Simulation summary

* CoPd3 (I4/mmm): AM05 density of states within about 0.4 eV of the Fermi level 1.367 states/eV per atom, spin polarisation near the Fermi level -54.34 %, largest spin moment on one atom 2.086 μB [experimental value: CoPd3 (phase not stated): ordered moment = 2 μB (for Co, neutron diffraction)]
* tetragonal HgO: DFT-LDA density of states within about 0.4 eV of the Fermi level 0.376 states/eV per atom
* FeMn3Hf2 (No. 166), neutral antisite hafnium on the iron sublattice (Hf_Fe), 24-atom supercell: GGA-PBEsol (remark: doubtful: the average over energy may be far from the value at the Fermi level itself, and can even change the other way) density of states within about 0.4 eV of the Fermi level 1.149 states/eV per atom
* Ni2PtRuSi8 (No. 2), neutral antisite nickel on the silicon sublattice (Ni_Si) (next to 3 Ni, 1 Ru and 6 Si), 36-atom supercell: r2SCAN meta-GGA density of states within about 0.4 eV of the Fermi level 0.276 states/eV per atom
* SrAg2Zn (R-3m), neutral Zn vacancy, 32-atom cell: r2SCAN meta-GGA density of states within about 0.4 eV of the Fermi level 0.410 states/eV per atom
* Pb3Ca5 (No. 193): HSE12s density of states within about 0.4 eV of the Fermi level 0.531 states/eV per atom
* TlSe-type GaInSe2, neutral vacancy on the gallium sublattice (V_Ga), 32-atom supercell: GGA-PBEsol density of states within about 0.4 eV of the Fermi level 0.396 states/eV per atom
* IrRhCoAl3 (P4mm), Ag substituting for Ir, 1 in 4: vdW-DF-cx density of states within about 0.4 eV of the Fermi level 0.375 states/eV per atom, spin polarisation near the Fermi level 9.23 %, net spin moment of the cell 1.997 μB, largest spin moment on one atom 0.526 μB
* 4Ha-TaSe2, carbon at the selenium position (C_Se) (site 1 of 4), substituted fraction x = 1/32: HSE06+D3(BJ) (remark: doubtful: the cells may differ in a second way, such as a distortion that only some of them made, so their differences needn't come from the stated change) density of states within about 0.4 eV of the Fermi level 0.414 states/eV per atom
* Al3Co3Ru3ZrHf2 (No. 44): GGA-PBEsol density of states within about 0.4 eV of the Fermi level 0.259 states/eV per atom, shear modulus (Hill average) 104.1 GPa, Young's modulus (Hill average) 266.2 GPa, highest zone-centre vibration of the computed cell 328.8 cm⁻¹, energy of mixing from HfRuCoAl and ZrRuCoAl in the F-43m structure 0.260 meV/atom, Poisson's ratio (Hill average) 0.279
* Cu4Nb4TaSi4 (No. 87), silver at the copper position (Ag_Cu), substituted fraction x = 1/8: r2SCAN-L density of states within about 0.4 eV of the Fermi level 0.332 states/eV per atom
* Cu3NiCoPt (No. 8): r2SCAN meta-GGA density of states within about 0.4 eV of the Fermi level 0.657 states/eV per atom, spin polarisation near the Fermi level -43.67 %, largest spin moment on one atom 2.031 μB, energy of mixing from PtNi2Cu3 and PtCo2Cu3 in the Amm2 structure -0.088 meV/atom